First-principles data

compound & symmetry & case & experiment & method & result \\
\hline
rhombohedral NaP₄Si₂Ta & #160 & - & - & r2SCAN+rVV10 & total magnetic moment per atom 0.0 μB per atom \\
tetragonal Cl₄MoORb₃ & #123 & - & - & r2SCAN+rVV10 & formation enthalpy -1.9 eV per atom \\
iron pyrite (FeS₂) & - & - & - & GGA-PBEsol & calculated band-gap energy 0.3 eV \\
tetragonal lead fluoride (PbF₂) & #129 & - & PbF2 (cubic, Fm-3m): band gap = 5.0 eV & HSE06 & calculated band-gap energy 5.2 eV \\
D022 titanium trialuminide & #139 & - & - & GGA-PBE & density of states within about 0.2 eV of the Fermi energy 0.446 states/eV per atom; Fermi velocity averaged over the Fermi surface 4.555 10⁵ m/s \\
gallium-I & - & +1% [100] uniaxial strain & - & r²SCAN & density of states within about 0.2 eV of the Fermi energy 0.172 states/eV per atom; Fermi velocity averaged over the Fermi surface 8.169 10⁵ m/s; polarization-averaged intraband plasma energy 5.754 eV; direction-averaged ρλ 18.80 10⁻¹⁶ Ω m²; σ (uniaxial, tension positive) 0.444 GPa \\
monoclinic Cr₄FeNiS₈ & #10 & - & - & r²SCAN & total magnetic moment per atom 0.0 μB per atom \\
monoclinic Cu₂MgNi₂O₅ & #12 & - & - & r²SCAN & total magnetic moment per atom 0.0 μB per atom \\
rhombohedral Li₂O₃Re & #167 & - & - & r2SCAN+rVV10 & max. AM spin splitting 0.23 eV; average AM spin splitting 0.038 eV; energy of the lowest non-altermagnetic order relative to the lowest altermagnetic order 84.5 meV per magnetic atom \\
tetragonal BLiO₄Zn₂ & #121 & - & - & r²SCAN & calculated smallest direct band-gap energy E_g,dir 3.60 eV \\
ErNiC2 & Amm2 & (111) surface & - & PET-MAD, on a structure that it relaxed and DFT didn't & E_ads(N) (MLIP relaxation and energy) -1.06 eV \\
tetragonal Hf₂PbTi & #139 & - & - & r²SCAN & ρ 12.00 g/cm^3; energy relative to the most stable decomposition products 22 meV/atom; cohesive energy 5.15 eV per atom; Fermi-level density of states 0.72 per eV per atom \\
MoRhCo2 & P4/mmm & - & - & MACE-MPA-0 (machine-learned potential) & volume per atom 13 A^3/atom \\
monoclinic CaNO₄Y & #8 & - & - & an optimally tuned hybrid (PBE-based) & tuned short-range Hartree–Fock exchange fraction 28.2 %; Wannier spread Ω of the orbital used for tuning 1.33 Å² \\
orthorhombic CdInIrS₄ & #74 & - & - & r²SCAN & K_0 89 GPa \\
triclinic CrMnO₆Ti₂ & #1 & - & - & r2SCAN+U & calculated smallest direct band-gap energy E_g,dir 0.66 eV \\
Nb2TaC3 & P-3m1 & - & - & GGA-PBEsol & density of states within about 0.2 eV of the Fermi energy 0.318 states/eV per atom; Hill-averaged shear modulus G_H 218.1 GPa; polycrystalline Young's modulus (Hill) 535.5 GPa; C11 604.4 GPa; C12 169.3 GPa; C13 210.7 GPa \\
orthorhombic B₂VW & #38 & - & - & GGA-PBE & volume per atom 10 A^3/atom \\
hexagonal BaLiSb & #194 & element: Ba & - & r2SCAN+rVV10, harmonic & r2SCAN+vdW rms vibrational amplitude of Ba per Cartesian direction at 298 K 0.112 Å \\
cubic HgRb₂Se & #225 & - & - & r2SCAN+rVV10 & K_0 20 GPa \\
orthorhombic AsKMn₄S₃ & #38 & - & - & r²SCAN & ρ 3.13 g/cm^3; energy relative to the most stable decomposition products 36 meV/atom; cohesive energy 3.82 eV per atom \\
rhombohedral AgBa₂ClO₂ & #166 & - & - & r²SCAN & calculated smallest direct band-gap energy E_g,dir 3.11 eV \\
trigonal As₂Ba₃S₈ & #164 & - & - & G0W0@r2SCAN (with r2SCAN's spin-orbit coupling added) & calculated min. direct gap (G0W0, incl. SOC) 2.82 eV; calculated offset of the smallest direct gap above the band gap in G0W0 with SOC 0.02 eV \\
tetragonal potassium tetrafluorochlorate (KClF₄) & #140 & - & - & r2SCAN+rVV10 & ρ 2.58 g/cm^3; energy relative to the most stable decomposition products -95 meV/atom; cohesive energy 2.56 eV per atom \\